SiH4 (space group #15), under 2 GPa pressure / DFT-LDA / theoretical minimum direct energy gap: 5.611 eV
AlIn3Ga4N6Sb2 (space group Pm) / DFT (PBEsol) / electronic DOS in a window of about ±0.4 eV centered on the Fermi energy: 0.181 states/eV per atom
Li5TaO5 (space group #12), conduction electrons / HSE06 + SOC / Seebeck coefficient S at room temperature and doping concentration 1e+18 cm⁻³: -648 μV/K / Seebeck coefficient S at room temperature and doping concentration 1e+19 cm⁻³: -450 μV/K / Seebeck coefficient S at room temperature and doping concentration 1e+20 cm⁻³: -257 μV/K / Seebeck coefficient S at room temperature and doping concentration 1e+21 cm⁻³: -82 μV/K
NiSiGe (space group #123), superlattice with 2/2 periodicity / HSE06 hybrid DFT / theoretical VBM–CBM gap: 0.0 eV
BaLa2Cu6 (space group #191) / r2SCAN meta-GGA / worst-axis resistivity scaling figure of merit ρ0 × λ: 19.0 ×10⁻¹⁶ Ω m²
Ca4Pd2PtAg (space group #166) / r2SCAN meta-GGA / shear modulus G: 26.3 GPa / modulus of elasticity: 68.6 GPa / Poisson's ratio: 0.31 / mass density: 6.34 g/cm^3 / hydrostatic bulk modulus: 59.4 GPa / universal elastic anisotropy index: 0.01
La2Co2SnSi (space group P4mm) / r2SCAN + SOC / MAE per unit volume: 0.36 MJ/m³ / anisotropy energy E_ani: 0.15 meV per magnetic atom / μ₀H_a: 3.6 T / dimensionless magnetic hardness (κ): 2.68 / theoretical limit of the magnetic energy product (BH)_max: 12 kJ/m³ / total spin magnetisation (μ₀M_spin): 0.25 T
InSn3Cl7 (space group #12) / HSE06 hybrid DFT / theoretical direct gap Eg^dir: 3.44 eV / theoretical band gap in the presence of spin-orbit coupling: 3.10 eV / theoretical direct gap Eg,dir with spin-orbit coupling included: 3.41 eV